Crystal; Space group; System; Functional; Mobility of electrons at 600 K by AMSET [cm²/(V s)]; Mobility of electrons at 600 K by AMSET along the second-best axis [cm²/(V s)]; Share of polar phonons in the pure crystal's scattering of electrons at 600 K [%]; Rate at which polar phonons scatter electrons in the pure crystal at 600 K [per ps]; Mobility with 10¹⁹ electrons per cm³ at 600 K by AMSET [cm²/(V s)]; Conductivity with 10¹⁹ electrons per cm³ at 600 K by AMSET [S/cm]
Ag2CdSiS4; Pc; temperature: 600, bands: hse06, carriers: electrons, doping: 19; AMSET without the carriers' screening of phonons (r2SCAN's bands fitted to HSE06's, with spin-orbit coupling); 57; 55; 93; 115.8; 47; 75